A (101)-oriented surface of ZrGeSb (P4/nmm) (Sb-terminated, with Ge beneath) was studied in r2SCAN, where its surface energy σ equals 1.18 J/m2. Within r2SCAN+U, a (011)-oriented surface of YBiFe6B8O24 (P2) is found to have a surface energy σ of 0.83 J/m2. Within r2SCAN, a (001)-oriented surface of CoCrSmSi2 (P4/nmm) is found to have a surface energy σ of 1.73 J/m2. The (100) surface of LuAlSi (Cmcm) (7.9 Å film) was studied in optB88-vdW (remark: doubtful: it includes the strain energy of another functional's geometry), where its surface energy σ equals 1.45 J/m2.